| Compound | Symmetry | Theory | Result |
|---|---|---|---|
| hexagonal FeLa₄OS₆ | P6₃mc | r²SCAN | electron mass (along c) 2.2 m_e |
| RbLiSe | P4/nmm | r²SCAN+rVV10 | electron mass (in the ab plane) 0.31 m_e; electron mass (along c) 0.26 m_e |
| orthorhombic potassium copper germanide (K₃CuGe₄) | Pmmn | r²SCAN | electron mass (along c) 0.30 m_e; electron mass (along a) 0.61 m_e; electron mass (along b) 0.89 m_e |
| trigonal BrI₆IrPt | P312 | r²SCAN+rVV10 | electron mass (in the ab plane) 2.1 m_e; electron mass (along c) 1.2 m_e |